We ran HSE06+D3 on C3BrN [P2_1/m] (at 3 GPa) and found that its a-axis lattice constant is 4.882 angstrom, its cell parameter along the b axis is 5.767 angstrom, its lattice parameter c is 5.854 angstrom, its theoretical density is 2.651 g/cm^3, its avg. NN distance rNN is 1.297 angstrom and its shortest C nearest-neighbour distance is 1.158 angstrom.